Computed values

## monoclinic HgAg2K2Cl6 (C2/m)
r2SCAN + SOC results
valence spin splitting: 0.00 meV
valence spin splitting coefficient α: 0.00 eV Å
conduction spin splitting: 0.00 meV
conduction spin splitting coefficient α: 0.00 eV Å

## cubic Al2NiTi3C (Fd-3m)
r²SCAN results
nearest neighbours (Ti–C): 2.15 Å
nearest neighbours (Ni–Al): 2.46 Å

## monoclinic CoO2 (C2/m)
r2SCAN+U results
mean Bader basin volume (Co): 6.6 Å³
mean Bader basin volume (O): 10.1 Å³

## trigonal PtLaSbO6 (P312)
SCAN results
theoretical band gap: 2.94 eV